Computed values

LaNiO3 in R-3c
functional: PET-OMat-S (machine-learned potential)
unit cell volume (hexagonal axes, Z = 6): 351.8 Å³
volume per atom: 11.73 Å³

orthorhombic PdSrS2O in Cmcm, #63
functional: MACE-MPA-0 (machine-learned potential)
cell volume V: 391.6 Å³
number of formula units Z: 4

tetragonal CuNaCl2 in P4/mmm, #123
functional: PET-OMat-S (machine-learned potential)
unit cell volume: 77.31 Å³
number of atoms in the cell: 4

monoclinic PbSnNb10 in C2/m, #12
functional: PBEsol
remark: doubtful: it relaxed to a cell whose proportions differ from the given one's by over 8%
unit cell volume (24 atoms): 436.6 Å³

tetragonal Au7MgSr2 in P-4m2, #115
functional: r²SCAN
unit cell volume: 225.4 Å³
number of atoms in the cell: 10
volume per atom: 22.54 Å³

hexagonal Ni2Si in P-62m, #189
functional: r²SCAN
conventional cell volume: 96.31 Å³
number of atoms in the cell: 9
volume per atom: 10.70 Å³

rhombohedral PbCd4Te5 in R-3m, #166
functional: SevenNet-l3i5 (machine-learned potential)
volume of the unit cell (hexagonal axes): 901.8 Å³
number of atoms in the cell: 30
volume per atom: 30.06 Å³

rhombohedral ordered Ba0.5Sr0.5O in R-3m, #166
functional: rigid-ion Morse (force field)
volume of the unit cell (hexagonal axes, 12 atoms): 225.6 Å³

hexagonal TaNb4CN4 in P-6m2, #187
functional: r2SCAN-L
volume of the unit cell (10 atoms): 110.4 Å³

trigonal AlGa3N4 in P3m1, #156
functional: PET-MAD-S 1.6 (machine-learned potential)
volume of the unit cell: 89.10 Å³
number of formula units Z: 1
volume per atom: 11.14 Å³

IrCo2 in C2/c
functional: PBE
cell volume V: 146.3 Å³
number of formula units Z: 4

Cs2Cd2SPo2 in C2/m
functional: r²SCAN
cell volume V (14 atoms): 559.4 Å³

Ti3Ru2Cu in P-3m1
functional: MACE-MPA-0 (machine-learned potential)
unit-cell volume: 87.27 Å³
number of formula units Z: 1

orthorhombic InAu4 in Imma, #74
functional: PBEsol
unit cell volume: 360.3 Å³
number of formula units Z: 4

trigonal Al2ZnCGe in P3m1, #156
functional: PET-OMAD-S (machine-learned potential)
unit-cell volume: 79.91 Å³
number of formula units Z: 1

rhombohedral ordered InP0.5Sb0.5 in R3m, #160
functional: PET-MAD-S 1.6 (machine-learned potential)
cell volume V (hexagonal axes): 361.4 Å³
number of atoms in the cell: 12

trigonal Ca6SO2Br6 in P-31m, #162
functional: r2SCAN+D3(BJ)-ATM
unit cell volume: 372.8 Å³
number of atoms in the cell: 15

triclinic Cr2MnTe4 in P-1, #2
functional: r²SCAN
cell volume (Z = 1): 178.7 Å³
volume per atom: 25.53 Å³

orthorhombic IrNi3O5 in Pca2_1, #29
functional: r2SCAN+U
unit-cell volume (72 atoms): 703.4 Å³

hexagonal Cr3Ge2 in P-6m2, #187
functional: PET-OMat-S (machine-learned potential)
unit cell volume (Z = 1): 70.78 Å³

Ba3SrMg4Ag4 in Amm2
functional: PET-OMat-S (machine-learned potential)
volume of the unit cell: 742.3 Å³
number of formula units Z: 2

D023-Ga3Zr
functional: LDA
unit cell volume: 261.0 Å³
number of formula units Z: 4
volume per atom: 16.31 Å³

monoclinic Cd5Hg3As4Br4 in P2/m, #10
functional: r2SCAN+rVV10
cell volume V (16 atoms): 462.9 Å³

tetragonal MnAuSb in P4/nmm, #129
functional: MACE-MPA-0 (machine-learned potential)
remark: not the ground state
conventional cell volume (Z = 2): 134.9 Å³

cubic Cu4YMg in F-43m, #216
functional: r²SCAN
unit cell volume (24 atoms): 368.3 Å³

rhombohedral GdCsSe2 in R-3m, #166
functional: r2SCAN+rVV10
unit cell volume (hexagonal axes): 391.6 Å³
number of atoms in the cell: 12

tetragonal VScPb2O6 in P4/mmm, #123
functional: PBEsol
volume of the conventional unit cell (10 atoms): 124.1 Å³

PbSi5C5Sn in P3m1
functional: rev-vdW-DF2
cell volume (12 atoms): 164.1 Å³

orthorhombic ordered Ge0.125Si0.875 in Pmm2, #25
functional: PET-MAD-S 1.6 (machine-learned potential)
unit cell volume: 163.7 Å³
number of atoms in the cell: 8

ReGaSi in P4/nmm
functional: r²SCAN
unit cell volume (Z = 2): 81.66 Å³
volume per atom: 13.61 Å³

Na2BaSrAs2 in P4/nmm
functional: r2SCAN+rVV10
volume of the unit cell: 341.0 Å³
number of formula units Z: 2
volume per atom: 28.42 Å³

PbRuO4 in P-421m
functional: PBEsol
unit cell volume: 148.5 Å³
number of formula units Z: 2